Computed values

[r2SCAN with HSE06's shift] amorphous In2O3-ZnO-SnO2-SiO2 (27.2 mol% SnO2, 22.5 mol% SiO2 and 18.3 mol% In2O3, balance ZnO) (remark: a learned potential made the glass): refractive index at 633 nm = 1.941
[r2SCAN with HSE06's shift] amorphous In56Ga30Zn14 oxide (remark: a learned potential made the glass): refractive index at 633 nm = 2.063
[r2SCAN with HSE06's shift] amorphous Si56N25C19 at 2.555 g/cm³ (remark: a learned potential made the glass; this method failed a lab check: refractive index): refractive index at 633 nm = 3.084
[r2SCAN with HSE06's shift] amorphous Si92O8 (2.261 g/cc) (remark: a learned potential made the glass; this method failed a lab check: refractive index): refractive index at 633 nm = 4.087
[r2SCAN with HSE06's shift] amorphous In0.79Ga0.21O1.5 (remark: a learned potential made the glass): refractive index at 633 nm = 2.108
[r2SCAN with HSE06's shift] amorphous In0.53Sn0.27Zn0.2O1.535 (remark: a learned potential made the glass): refractive index at 633 nm = 2.115
[r2SCAN with HSE06's shift] amorphous In2O3-ZnO-HfO2-SnO2 (29.9 mol% In2O3, 23.4 mol% HfO2 and 7.8 mol% SnO2, balance ZnO) (remark: a learned potential made the glass): refractive index at 633 nm = 2.066
[r2SCAN with HSE06's shift] amorphous In0.66Ga0.23Sn0.11O1.555 (remark: a learned potential made the glass): refractive index at 633 nm = 2.088
[r2SCAN with HSE06's shift] amorphous Si0.47C0.3N0.17H0.06 (2.497 g/cc) (remark: a learned potential made the glass; this method failed a lab check: refractive index): refractive index at 633 nm = 2.606
[r2SCAN with HSE06's shift] amorphous In0.4Ga0.32Sn0.28O1.64 (remark: a learned potential made the glass): refractive index at 633 nm = 2.044
[r2SCAN with HSE06's shift] amorphous MgO/In2O3-doped ZnO (20.7 mol% MgO and 3.6 mol% In2O3) (remark: a learned potential made the glass): refractive index at 633 nm = 1.997
[r2SCAN with HSE06's shift] amorphous B0.36N0.27H0.21Si0.16 (2.786 g/cc) (remark: a learned potential made the glass; this method failed a lab check: refractive index): refractive index at 633 nm = 2.804
[r2SCAN with HSE06's shift] amorphous Si0.39C0.29H0.18N0.14 (1.949 g/cc) (remark: a learned potential made the glass; this method failed a lab check: refractive index): refractive index at 633 nm = 2.119
[r2SCAN with HSE06's shift] amorphous Ga2O3-SiO2 (42.5 mol% SiO2, balance Ga2O3) (remark: a learned potential made the glass): refractive index at 633 nm = 1.741
[r2SCAN with HSE06's shift] amorphous ZnO-MgO-GeO2-SnO2 (29 mol% MgO, 16 mol% GeO2 and 5 mol% SnO2, balance ZnO) (remark: a learned potential made the glass): refractive index at 633 nm = 1.876